Simulation summary

| compound | symmetry | theory | remark | ΔEf [eV per atom] |
|---|---|---|---|---|
| GaInAsSb | No. 31 | DFT (r2SCAN) | - | -0.28 |
| SnAgU | No. 194 | SevenNet-l3i5 (machine-learned potential) | - | 0.01 |
| NiCo5Sc2B2 | No. 127 | DFT (r2SCAN) | - | -0.32 |
| Ca3BaSi8 | No. 155 | SCAN | doubtful: it includes the strain energy of another functional's geometry | -0.34 |
| Fe2MgRbCl8 | No. 12 | r2SCAN+U+rVV10 | - | -1.51 |
| CoGe2 | No. 140 | DFT (LDA) | - | -0.24 |
| Mg4TaNbN6 | C2 | hybrid DFT (HSE06) | - | -1.18 |
| Fe2SrBa3Se9 | No. 156 | DFT (r2SCAN) | not the ground state | -1.20 |
| Sc2V4Cu3C3 | C2/c | DFT (r2SCAN) | - | -0.45 |
| Ti2MoB6 | P6/mmm | DFT (r2SCAN) | - | -0.86 |
| SrIrAl4Si2 | P4/mmm | DFT (r2SCAN) | - | -0.61 |
| TiHf4Se8Te2 | No. 156 | hybrid DFT (HSE06) | doubtful: it includes the strain energy of another functional's geometry | -1.36 |